r2SCAN shifted to the HSE06 gap gives ZrCoKS3 in P2_1/m a calculated onset above band gap of 0.12 eV, an onset of direct absorption at 10 per μm of 1.83 eV, a direct absorption at 589 nm of 6.2 per μm and an efficiency of an ideal solar cell 0.5 μm thick by direct absorption of 28.3 %.
r2SCAN shifted to the HSE06 gap gives CuMgRhF6 in P42nm a calculated onset above band gap of 0.03 eV, an onset of direct absorption at 10 per μm of 1.43 eV, a direct absorption at 589 nm of 32 per μm and an efficiency of an ideal solar cell 0.5 μm thick by direct absorption of 30.5 %.
r2SCAN shifted to the HSE06 gap gives NpBa4N5 in I4 a calculated onset above band gap of 0.71 eV, an onset of direct absorption at 10 per μm of 2.78 eV, a direct absorption at 589 nm of 0.66 per μm and an efficiency of an ideal solar cell 0.5 μm thick by direct absorption of 12.9 %.
r2SCAN+rVV10 shifted to the HSE06 gap gives CaAs in P-62m a calculated onset above band gap of 1.59 eV, an onset of direct absorption at 10 per μm of 2.38 eV and an efficiency of an ideal solar cell 0.5 μm thick by direct absorption of 1.8 %.